r²SCAN+rVV10 shifted to the HSE06 gap predicts that Ag2SiTe3 in Cmc21 has a refractive index at 589 nm (along a) of 3.57, a refractive index at 589 nm (along b) of 3.51 and a refractive index at 589 nm (along c) of 2.90.
r²SCAN shifted to the HSE06 gap gives NaLaN4H8 in Cc a refractive index at 589 nm (at 7° from c) of 1.71, a refractive index at 589 nm (nearly perpendicular to the bc plane) of 1.73 and a refractive index at 589 nm (along b) of 1.74.
r²SCAN+rVV10 shifted to the HSE06 gap predicts that Li2Tl2NpTe4 in C2/m has a refractive index at 589 nm (at 29° from c) of 2.93, a refractive index at 589 nm (at 21° from b) of 3.05 and a refractive index at 589 nm (at 53° from a) of 3.20.
r²SCAN+rVV10 shifted to the HSE06 gap predicts that Au2ZnBr4 in I-42m has a refractive index at 589 nm (across c) of 2.34 and a refractive index at 589 nm (along c) of 2.35.
r²SCAN shifted to the HSE06 gap gives PbB2O3F2 in P31m a refractive index at 589 nm (across c) of 1.81 and a refractive index at 589 nm (along c) of 1.83.
r²SCAN shifted to the HSE06 gap predicts that KPH4 in Cmcm has a refractive index at 589 nm (along a) of 1.72, a refractive index at 589 nm (along b) of 1.72 and a refractive index at 589 nm (along c) of 1.77.
r²SCAN shifted to the HSE06 gap with spin–orbit coupling gives URb4S5 in I4 a refractive index at 589 nm (across c) of 2.41 and a refractive index at 589 nm (along c) of 2.18.
r²SCAN shifted to the HSE06 gap gives Cs3Tm(PO4)2 in P-3m1 a refractive index at 589 nm (across c) of 1.70 and a refractive index at 589 nm (along c) of 1.68.